DFT results

Formula  Symmetry  System  Functional  Remark  Result
c-indium sesquioxide  -  complex formed by a C dopant on an O site and a Ge dopant on an In site (C_O–Ge_In)  HSE06  the host may rearrange around C_O–Ge_In(+7); C_O–Ge_In(+7) may not be converged; C_O(+6) may not be converged  association energy (isolated defects minus complex) for (C_O-Ge_In) (q = +7) formed from C_O (q = +6) + Ge_In (q = +1) -1.33 eV
zinc(II) oxide  -  complex formed by a Cu dopant on a Zn site and a N dopant on an O site (Cu_Zn–N_O)  HSE06  the host may rearrange around N_O(+3)  association energy (isolated defects minus complex) for p-type limit, E_F = E_v 0.83 eV
alpha-aluminium oxide  -  complex formed by a La dopant on an Al site and a vacant Al site (La_Al–Va_Al)  HSE06  La_Al–v_Al(+2) can rearrange into a lower defect; the host may rearrange around La_Al–v_Al(+2); La_Al–v_Al can rearrange into a lower defect; the host may rearrange around v_Al(+1); v_Al can rearrange into a lower defect  association energy (isolated defects minus complex) for (La_Al-Va_Al) (q = +2) formed from La_Al (q = +1) + Va_Al (q = +1) 1.72 eV
ordered Hf0.5Zr0.5O2  Pc, monoclinic  complex formed by an Al dopant on a Zr site and a Mg dopant on a Hf site (Al_Zr–Mg_Hf), ordered alloy phase  HSE06  the host may rearrange around Al_Zr–Mg_Hf(0); Al_Zr–Mg_Hf can rearrange into a lower defect; the host may rearrange around Mg_Hf(0)  association energy (isolated defects minus complex) for (Al_Zr-Mg_Hf) (q = 0) formed from Al_Zr (q = 0) + Mg_Hf (q = 0) 1.34 eV
β-trisilicon tetranitride  -  complex formed by a Ge dopant on a Si site and a P dopant on a Si site (Ge_Si–P_Si)  r2SCAN  Ge_Si–P_Si(-3) has rearranged away from the named sites; some electrons of Ge_Si–P_Si(-3) may be the host's own  association energy (isolated defects minus complex) for (Ge_Si-P_Si) (q = -3) formed from Ge_Si (q = -2) + P_Si (q = -1) -0.49 eV
4H-SiC  P63mc  O on C's site next to interstitial O  r2SCAN  -  association energy (isolated defects minus complex) for (O_C-O_i) (q = +2) formed from O_C (q = +2) + O_i (q = 0) 1.03 eV; association energy (isolated defects minus complex) for (O_C-O_i) (q = 0) formed from O_C (q = 0) + O_i (q = 0) 4.77 eV
monoclinic hafnium dioxide  P21/c, monoclinic  complex formed by a C dopant on an O site and a Nb dopant on a Hf site (C_O–Nb_Hf)  PBE0  C_O–Nb_Hf(+5) may not be converged  association energy (isolated defects minus complex) for (C_O-Nb_Hf) (q = +5) formed from C_O (q = +4) + Nb_Hf (q = +1) -0.70 eV
wurtzite AlN  P63mc  Ca on Al's site next to Si on Al's site  HSE06  -  association energy (isolated defects minus complex) for (Ca_Al-Si_Al) (q = +2) formed from Ca_Al (q = +1) + Si_Al (q = +1) -0.08 eV; association energy (isolated defects minus complex) for (Ca_Al-Si_Al) (q = +1) formed from Ca_Al (q = 0) + Si_Al (q = +1) 0.35 eV; association energy (isolated defects minus complex) for (Ca_Al-Si_Al) (q = 0) formed from Ca_Al (q = -1) + Si_Al (q = +1) 0.69 eV
beta-gallia  -  complex formed by a vacant Ga site and a H interstitial (Va_Ga–H_i)  PBE0  the host may rearrange around v_Ga–H_i(+1); v_Ga–H_i can rearrange into a lower defect; v_Ga can rearrange into a lower defect  association energy (isolated defects minus complex) for (Va_Ga-H_i) (q = +1) formed from Va_Ga (q = 0) + H_i (q = +1) 1.91 eV
cubic yttrium(III) oxide  Ia-3, cubic  complex formed by a Hf dopant on an Y site and a H interstitial (Hf_Y–H_i)  PBE0  -  association energy (isolated defects minus complex) for (Hf_Y-H_i) (q = +2) formed from Hf_Y (q = +1) + H_i (q = +1) -0.32 eV; association energy (isolated defects minus complex) for (Hf_Y-H_i) (q = 0) formed from Hf_Y (q = +1) + H_i (q = -1) 0.33 eV; association energy (isolated defects minus complex) for (Hf_Y-H_i) (q = -1) formed from Hf_Y (q = 0) + H_i (q = -1) 0.16 eV
elemental silicon  -  C–vacancy pair (C_Si–Va_Si)  r2SCAN  the host may rearrange around v_Si(-2)  association energy (isolated defects minus complex) for (C_Si-Va_Si) (q = -2) formed from C_Si (q = 0) + Va_Si (q = -2) 0.52 eV
zinc-blende Si0.5Ge0.5  F-43m, cubic  complex formed by an As dopant on a Si site and a B dopant on a Si site (As_Si–B_Si), ordered alloy phase  r2SCAN  As_Si–B_Si(0) can rearrange into a lower defect; B_Si(-1) can rearrange into a lower defect  association energy (isolated defects minus complex) for (As_Si-B_Si) (q = 0) formed from As_Si (q = +1) + B_Si (q = -1) 0.33 eV
cassiterite (stannic oxide)  -  complex formed by a Ga dopant on a Sn site and a Nb dopant on a Sn site (Ga_Sn–Nb_Sn)  r2SCAN  -  association energy (isolated defects minus complex) for (Ga_Sn-Nb_Sn) (q = 0) formed from Ga_Sn (q = -1) + Nb_Sn (q = +1) 0.55 eV
gallium(III) arsenide  -  complex formed by an O dopant on an As site and an O dopant on an As site (O_As–O_As)  r2SCAN  -  association energy (isolated defects minus complex) for (O_As-O_As) (q = +2) formed from O_As (q = +1) + O_As (q = +1) 0.06 eV
monoclinic zirconium oxide  -  complex formed by a Mg dopant on a Zr site and a Sr dopant on a Zr site (Mg_Zr–Sr_Zr)  r2SCAN  -  association energy (isolated defects minus complex) for (Mg_Zr-Sr_Zr) (q = -4) formed from Mg_Zr (q = -2) + Sr_Zr (q = -2) -0.50 eV
alpha-quartz silicon dioxide  P3221, trigonal  complex formed by a Ge dopant on a Si site and interstitial O (Ge_Si–O_i)  HSE06  -  association energy (isolated defects minus complex) for (Ge_Si-O_i) (q = 0) formed from Ge_Si (q = 0) + O_i (q = 0) 0.06 eV
calcium difluoride  Fm-3m, cubic  complex formed by an O dopant on a F site and interstitial F (O_F–F_i)  HSE06  O_F–F_i(-2) is lower with its parts further apart  association energy (isolated defects minus complex) for (O_F-F_i) (q = -2) formed from O_F (q = -1) + F_i (q = -1) -0.43 eV
molybdenite (molybdenum(IV) sulfide)  P63/mmc, hexagonal  complex formed by an O dopant on a S site and a Re dopant on a Mo site (O_S–Re_Mo)  HSE06  the donor level of Re_Mo is probably too deep  association energy (isolated defects minus complex) for (O_S-Re_Mo) (q = +1) formed from O_S (q = 0) + Re_Mo (q = +1) -0.19 eV; association energy (isolated defects minus complex) for (O_S-Re_Mo) (q = 0) formed from O_S (q = 0) + Re_Mo (q = 0) -0.09 eV
h-boron nitride  P63/mmc, hexagonal  complex formed by an Al dopant on a B site and a N-on-B antisite (Al_B–N_B)  r2SCAN  N_B(+2) may not be converged  association energy (isolated defects minus complex) for (Al_B-N_B) (q = +2) formed from Al_B (q = 0) + N_B (q = +2) 0.90 eV
indium gallium zinc oxide  P2/m, monoclinic  complex formed by a N dopant on an O site and a N dopant on an O site (N_O–N_O), ordered alloy phase  r2SCAN  N_O–N_O(+3) may not be converged; the host may rearrange around N_O(+3); N_O(+3) may not be converged  association energy (isolated defects minus complex) for (N_O-N_O) (q = +3) formed from N_O (q = 0) + N_O (q = +3) 3.17 eV